DFT results

Compound & Space group & Functional & Heat capacity at constant volume (50 K) [J/(mol K)] & Heat capacity at constant volume (100 K) [J/(mol K)] & Heat capacity at constant volume (200 K) [J/(mol K)] & Heat capacity at constant volume (298 K) [J/(mol K)] & Heat capacity at constant volume (600 K) [J/(mol K)] & Heat capacity at constant volume (1000 K) [J/(mol K)] \\
\hline
trigonal Sr$_2$CaSe$_3$ & P$\bar{3}$m1 & r²SCAN+rVV10 & 56.4 & 111.0 & 138.0 & 144.6 & 148.2 & 149.4 \\
NiCoP4O12 & C2/c & r²SCAN+U & 40 & 112 & 218 & 283 & 380 & 419 \\